Calculated properties

compound	space group	theory	result
HfOs	No. 221	WC	unit cell volume (2 atoms) 33.74 Å³
Al2Fe2PdRhTi2	No. 115	rVV10	unit cell volume 109.7 Å³; number of formula units Z 1